First-principles data

* C₈H₇BrClNO in P2₁/c: r2SCAN+rVV10 electron m* (∥ b) 2.5 m0, me* (12° from [101]) 2.8 m0, electron effective mass along a direction 24° from [100] 8.6 m0
* CaMgCdF6 in P42nm: DFT-r2SCAN electron eff. mass (ab plane) 0.61 m0, effective electron mass in the c direction 0.59 m0
* K₄SrBr₆ in R3̄c: r2SCAN+rVV10 electron eff. mass (ab plane) 0.39 m0, effective electron mass in the c direction 0.37 m0
* (N₂H₆)(BF₄)₂ in P1̄: r2SCAN+rVV10 electron effective mass me* (17° off the b-axis) 1.4 m0, electron effective mass along a direction 9° from [100] 1.6 m0, electron effective mass at 18° from the normal to the ab plane 2.2 m0
* MgNiP₂O₇ in P1̄: r2SCAN+U me* (4° from [11̄1]) 43 m0
* CrAmO₃ in Pnma: r2SCAN+U effective electron mass in the c direction 4.9 m0, conduction-band effective mass along a 6.7 m0, electron m* (∥ b) 6.8 m0
* BaLaCuCmO₅ in Cmmm: DFT-r2SCAN effective electron mass in the c direction 3.0 m0, conduction-band effective mass along a 33 m0, electron m* (∥ b) 34 m0
* Sr₄LaO(BO₃)₃ in Cm: DFT-r2SCAN electron effective mass me* at 5° from c 0.47 m0, electron m* (∥ b) 0.65 m0, electron eff. mass (5° off the (100) normal) 0.80 m0
* C₁₄H₁₂CoN₂O₁₀ in P1̄: r2SCAN+rVV10 electron effective mass along a direction 20° from [100] 0.81 m0, effective mass of electrons (28° from the normal to the a–c plane) 2.0 m0, me* (5° from [111̄]) 5.7 m0
* Ta₂NbO₇F in Cmmm: DFT-r2SCAN effective electron mass in the c direction 0.26 m0, electron m* (∥ b) 0.76 m0, conduction-band effective mass along a 1.6 m0
* MnF4 in P21/c: r2SCAN+U+rVV10 electron m* (∥ b) 22 m0, effective electron mass along c* 24 m0
* PmTeCl in P4/nmm: r2SCAN+rVV10 electron eff. mass (ab plane) 0.30 m0, effective electron mass in the c direction 0.81 m0
* MnH₁₀As₄O₁₆ in P1̄: r2SCAN+U+rVV10 me* (26° from [111]) 0.48 m0, me* (20° from [11̄0]) 0.52 m0, me* (9° from [101̄]) 0.54 m0
* NaRaSb in P6̄2m: r2SCAN+rVV10 electron eff. mass (ab plane) 0.34 m0, effective electron mass in the c direction 0.19 m0
* Cs4Ti3S14 in C2/c: r2SCAN+rVV10 electron eff. mass (15° off the (100) normal) 0.75 m0, electron effective mass me* at 15° from c 20 m0, electron m* (∥ b) 44 m0
* K₂ZnSnBr₆ in R3: r2SCAN+rVV10 electron eff. mass (ab plane) 0.73 m0, effective electron mass in the c direction 0.60 m0